When Hg2CrAl3O8 (R-3m) is calculated with PBEsol+SOC (remark: another spin order may be lower), the magnetic moment is 3.00 μB per formula unit.